r²SCAN run on orthorhombic calcium palladium antimonide (CaPd₂Sb) (space group Pnma) finished: field gradient Vzz (Ca) = 0.73 ×10²¹ V/m², field gradient's asymmetry (Ca) = 0.88, quadrupole coupling size (Ca) = 0.718 MHz, highest NQR line (Ca) = 0.141 MHz, field gradient Vzz (Pd) = -5.75 ×10²¹ V/m², field gradient's asymmetry (Pd) = 0.96
r²SCAN+rVV10 run on KNa2LaBr6 (space group R3) finished: field gradient Vzz (K) = 0.73 ×10²¹ V/m², field gradient's asymmetry (K) = 0.00, quadrupole coupling size (K) = 1.07 MHz, highest NQR line (K) = 0.533 MHz, field gradient Vzz (La) = 1.16 ×10²¹ V/m², field gradient's asymmetry (La) = 0.00
r²SCAN+rVV10 run on hexagonal yttrium gold telluride (Y₆AuTe₂) (space group P-62m) finished: field gradient Vzz (Te) = -8.73 ×10²¹ V/m², field gradient's asymmetry (Te) = 0.00
r²SCAN+rVV10 run on orthorhombic K₂ZnSiSe₄ (space group Fddd) finished: field gradient Vzz (K) = -1.28 ×10²¹ V/m², field gradient's asymmetry (K) = 0.37, quadrupole coupling size (K) = 1.87 MHz, highest NQR line (K) = 0.957 MHz, field gradient Vzz (Zn) = -0.97 ×10²¹ V/m², field gradient's asymmetry (Zn) = 0.45
r²SCAN run on tetragonal intermetallic La₂Pt₄AuSn₃ (space group P-4m2) finished: field gradient Vzz (La) = -3.01 ×10²¹ V/m², field gradient's asymmetry (La) = 0.85, quadrupole coupling size (La) = 15.0 MHz, highest NQR line (La) = 2.96 MHz
r²SCAN run on tetragonal copper titanium selenide (Cu₄TiSe₄) (space group I-42m) finished: field gradient Vzz (Ti) = 0.175 ×10²¹ V/m², field gradient's asymmetry (Ti) = 0.00, quadrupole coupling size (Ti) = 1.05 MHz, highest NQR line (Ti) = 0.225 MHz, field gradient Vzz (Se) = -2.25 ×10²¹ V/m², field gradient's asymmetry (Se) = 0.29
r²SCAN run on tetragonal lanthanum nickel rhodium antimonide (La₂Ni₄RhSb₃) (space group P-4m2) finished: field gradient Vzz (La) = -0.94 ×10²¹ V/m², field gradient's asymmetry (La) = 0.41, quadrupole coupling size (La) = 4.70 MHz, highest NQR line (La) = 0.989 MHz, field gradient Vzz (Rh) = 2.76 ×10²¹ V/m², field gradient's asymmetry (Rh) = 0.00
r²SCAN run on cubic intermetallic YFe₄Ga (space group F-43m) finished: field gradient Vzz (Y) = 0.00 ×10²¹ V/m², field gradient Vzz (Fe) = -8.51 ×10²¹ V/m², field gradient's asymmetry (Fe) = 0.00, field gradient Vzz (Ga) = 0.00 ×10²¹ V/m²